DFT results

compound  method  remark  result
cubic FeSi(100) on top of trigonal Er2O2Se(0001)  r2SCAN+rVV10  -  work of separation 1.63 J/m²; shortest distance across 1.81 Å; interface dipole 1.17 eV
cubic CoAl(110) on top of tetragonal SrGa4(112), lattice match 2  r2SCAN+rVV10  -  work of separation 2.20 J/m²; shortest distance across 2.37 Å; contact potential 1.14 eV
tetragonal Pd4S(100) on top of rhombohedral CaPtF6(01-12)  r2SCAN+rVV10  this method failed a lab check: work of separation  work of separation 0.59 J/m²
cubic PbSe(110) on top of rhombohedral GeTe(11-20)  r2SCAN+rVV10  -  work of separation 0.94 J/m²; shortest distance across 2.63 Å
cubic SrN2O6(110) on top of orthorhombic Sb2S3(100)  r2SCAN+rVV10  -  work of separation 0.327 J/m²; shortest distance across 2.85 Å; interface dipole 0.575 eV
P4/nmm CuMnAs(001) on Fm-3m Cu(100)  r2SCAN+rVV10  -  work of separation 3.33 J/m²; shortest distance across 2.36 Å; contact potential 0.104 eV
cubic TiN(100) on top of cubic GeTe(100)  r2SCAN+rVV10  this method failed a lab check: work of separation  work of separation 1.00 J/m²
orthorhombic Ta3N5(110) on top of pyroxene-type BiGaO3(001)  r2SCAN+rVV10  -  work of separation 1.58 J/m²; shortest distance across 1.94 Å; interface dipole -0.26 eV